Calculated properties

We ran r²SCAN on MgZr2N3 in Pnma, orthorhombic and found that its least plasma energy over polarisations is 3.96 eV, its ratio of the second-greatest to the greatest of the three principal plasma energies is 0.72, its share of sunlight that a flat surface absorbs is 49 %, its transmittance of daylight through a film 10 nm thick is 84 %, its plasmonic quality −ε1/ε2 at 633 nm is 0.36 and its reflectance at 633 nm is 40 %.
We ran r²SCAN on CaZr2N3 in C2/m, monoclinic and found that its least plasma energy over polarisations is 4.65 eV, its ratio of the second-greatest to the greatest of the three principal plasma energies is 0.95, its share of sunlight that a flat surface absorbs is 49 %, its transmittance of daylight through a film 200 nm thick is 26 %, its plasmonic quality −ε1/ε2 at 555 nm is 0.00 and its reflectance at 555 nm is 7 %.
We ran r²SCAN+rVV10 on Li4CuZnGe2 in P-4m2 and found that its least plasma energy over polarisations is 5.37 eV, its ratio of the second-greatest to the greatest of the three principal plasma energies is 1 and its share of sunlight that a flat surface absorbs is 44 %.
When CuZnSe2 in P3m1 is calculated with r²SCAN, the least plasma energy over polarisations is 0.13 eV, the ratio of the second-greatest to the greatest of the three principal plasma energies is 1, the share of sunlight that a flat surface absorbs is 58 %, the transmittance of daylight through a film 10 nm thick is 91 %, the plasmonic quality −ε1/ε2 at 633 nm is 0.00 and the reflectance at 633 nm is 6 %.
We ran GGA-PBEsol on K14Cu30Au15 in P4/mmm, tetragonal (wavelength: 633, thickness: 10) and found that its least plasma energy over polarisations is 0.85 eV, its ratio of the second-greatest to the greatest of the three principal plasma energies is 1, its reflectance at 633 nm is 34 %, its plasmonic quality −ε1/ε2 at 633 nm is 0.00, its lightness L* is 66 and its redness a* is 2.